First-principles data

* CuHgPO₄ (C2/m): DFT (r2SCAN) magnitude of ms(Cu) with SOC 0.68 μ_B
* Bi2MgFeO6 (R3): r2SCAN+U magnitude of ms(Fe) with SOC 3.92 μ_B
* Sr₂MnPt₃Ge₄ (P-4m2): DFT (r2SCAN) magnitude of ms(Mn) with SOC 3.80 μ_B, total spin magnetization with SOC 3.55 μB per formula unit
* LaPuO₅ (C2/c): r2SCAN+U magnitude of ms(Pu) with SOC 0.98 μ_B
* Zr₃Co₂IrGa₃ (P-62m): DFT (r2SCAN) magnitude of ms(Co) with SOC 1.05 μ_B
* Ti₄MoBi₂ (I4/mcm): DFT (r2SCAN) magnitude of ms(Ti) with SOC 0.62 μ_B
* RbZnNpTe₃ (Cmcm): r2SCAN+rVV10 magnitude of ms(Np) with SOC 3.69 μ_B, total spin magnetization with SOC 3.88 μB per formula unit
* YbPuSi2O7 (C2): r2SCAN+U magnitude of ms(Yb) with SOC 0.60 μ_B, magnitude of ms(Pu) with SOC 4.01 μ_B
* TlReOCl₄ (C2/m): r2SCAN+rVV10 magnitude of ms(Re) with SOC 0.66 μ_B
* RaEu2PdO5 (P4/mbm): DFT (r2SCAN) magnitude of ms(Eu) with SOC 5.99 μ_B, total spin magnetization with SOC 11.95 μB per formula unit
* Cs₂InPuBr₆ (P2₁/c): r2SCAN+U magnitude of ms(Pu) with SOC 4.64 μ_B
* NiFe₂I₆Br₂ (P-3): r2SCAN+U+rVV10 magnitude of ms(Ni) with SOC 1.46 μ_B, magnitude of ms(Fe) with SOC 3.72 μ_B, magnitude of ms(Br) with SOC 0.17 μ_B, total spin magnetization with SOC 7.95 μB per formula unit